First-principles data

orthorhombic ordered Cd0.5Zn0.5Se in Pmn21, Se vacancy, 2a position (0, 0.1, 0.61), optimal growth conditions for forming this defect by r2SCAN+rVV10 with HSE06 band edges → formation energy with the Fermi level at midgap 0.97 eV
Rb2SrCl4 in Pbam by r2SCAN+rVV10 → me* 0.50 mₑ
orthorhombic SrNbNO2 in Ima2 by mBEEF → volume 14 A^3/atom
orthorhombic SrAgAsO4 in Cmcm, substitutional La on the Sr site by HSE06 hybrid DFT → (+1/0) donor level above the valence band 3.07 eV, (+1/0) donor level below the conduction band 0.06 eV